DFT results

Within r2SCAN+U, Co2ScSbO6 [R3, no. 146] is found to have a magnetic moment per atom of 0.00 Bohr magnetons per atom.
VNi15Sn4 [P4/mmm] was studied in r2SCAN, where its magnetic moment per atom equals 0.00 Bohr magnetons per atom.
Within r2SCAN+rVV10, Na4La3CeSe8 [R-3m, no. 166] is found to have a magnetic moment per atom of 0.06 Bohr magnetons per atom.
Within PBE0, hexagonal Li2O2 [P63/mmc] is found to have a magnetic moment per atom of 0.00 Bohr magnetons per atom.
layered perovskite Sr2MoO4 [I4/mmm] was studied in r2SCAN, where its magnetic moment per atom equals 0.00 Bohr magnetons per atom.
La2CrAl3 [R-3m, no. 166] was studied in r2SCAN, where its magnetic moment per atom equals 0.00 Bohr magnetons per atom.
Within PBEsol, Fe2TeS6 [P4_2/mnm, no. 136] (pressure: 5 GPa) is found to have a magnetic moment per atom of 0.31 Bohr magnetons per atom.
MnFeCo2 [Fm-3m, no. 225] was studied in OFR2, where its magnetic moment per atom equals 2.24 Bohr magnetons per atom.
KV5Se8 [Cm] was studied in r2SCAN, where its magnetic moment per atom equals 0.71 Bohr magnetons per atom.
Within r2SCAN, FeGa [P6_3/mmc, no. 194] is found to have a magnetic moment per atom of 0.00 Bohr magnetons per atom.
Within HSE06+D3, Sb4Te3S3 [Pmc2_1, no. 26] is found to have a magnetic moment per atom of 0.00 Bohr magnetons per atom.
Hf2SnV2Te10 [P-3m1, no. 164] was studied in rVV10, where its magnetic moment per atom equals 0.18 Bohr magnetons per atom.
Mn5Ir3 [Pbam, no. 55] was studied in r2SCAN, where its magnetic moment per atom equals 0.45 Bohr magnetons per atom.
Within TM, Fe5Co3 [Im-3m, no. 229] is found to have a magnetic moment per atom of 2.31 Bohr magnetons per atom.
Mn2Zn5Ga [Pbam, no. 55] was studied in HSE06, where its magnetic moment per atom equals 0.92 Bohr magnetons per atom.
Within r2SCAN, BaRu3O12 [R3c] is found to have a magnetic moment per atom of 0.12 Bohr magnetons per atom.
Within LAK, Co2PtNiAl2 [P4mm] is found to have a magnetic moment per atom of 0.44 Bohr magnetons per atom.
K2TcI6 [P21/c] was studied in r2SCAN+rVV10, where its magnetic moment per atom equals 0.00 Bohr magnetons per atom.
BaPt2Si2 [Fddd, no. 70] was studied in r2SCAN, where its magnetic moment per atom equals 0.00 Bohr magnetons per atom.
Y2MgSn2 [Immm, no. 71] was studied in r2SCAN, where its magnetic moment per atom equals 0.24 Bohr magnetons per atom.
Li3PaI7 [Cm] was studied in r2SCAN+rVV10, where its magnetic moment per atom equals 0.00 Bohr magnetons per atom.
ZnMoF6 [R-3, no. 148] was studied in r2SCAN+U, where its magnetic moment per atom equals 0.25 Bohr magnetons per atom.
CsTl2NpBr8 [P2/m, no. 10] was studied in r2SCAN+U, where its magnetic moment per atom equals 0.17 Bohr magnetons per atom.
BiCrCl6 [C2, no. 5] was studied in HSE06, where its magnetic moment per atom equals 0.38 Bohr magnetons per atom.